Calculated properties

Q: What does HSE06+BSE give for cubic HfPtSi (space group F-43m, No. 216) (-1% uniaxial strain along [001])?
A: The refractive index at 589 nm with excitons is 4.516.

Task: estimate the r²SCAN+rVV10 result for tetragonal GeTe₂ (space group I-42d, No. 122) (at 300 K).
Answer: cubic forces at classical thermal displacements percent of harmonic 19, four phonon percent of heat carrying phonons scattering 13 and tunnelling percent of conductivity 5

Q: What does r2SCAN give for monoclinic Cs₂H₂P₂O₇ (space group C2/c, No. 15)?
A: The quadrupole coupling size (H) is 0.142 MHz, the highest NQR line (H) is 0.112 MHz, the field gradient Vzz (P) is 6.04 ×10²¹ V/m² and the field gradient's asymmetry (P) is 0.97.

Q: What does r²SCAN+rVV10 give for monoclinic Ba₁₂FeSi₃S₂₀ (space group Pm, No. 6)?
A: The bulk over shear modulus is 1.91, the longitudinal sound speed is 4.32 km/s, the transverse sound speed is 2.40 km/s, the mean sound speed is 2.67 km/s, the Debye temperature is 266 K and the minimum lattice thermal conductivity is 0.57 W/(m K).